| Compound | Space group | Theory | Average electron effective mass [m_e] |
|---|---|---|---|
| Fr2PCl5 | I4mm, No. 107 | r2SCAN+rVV10 | 1.00 |